TiTa₂Nb₂N₅ (C2/m) (-0.5% isotropic strain within the (001) plane) was studied in SevenNet-l3i5 (machine-learned potential), where its strain energy equals 0.737 meV atom⁻¹ and its direction-averaged in-plane stress σ_ip (positive for tension) equals -2.232 GPa.